formula  symmetry  theory  (ρλ)_c [10⁻¹⁶ Ω m²]
WZn2Ag  P4/mmm  r²SCAN  14.42
MgYZnGe2  P3m1  r²SCAN  15.28
Sr2Rh3Al  R-3m  r²SCAN  17.84
Sr2GaAuN  P4/mmm  r²SCAN  18.93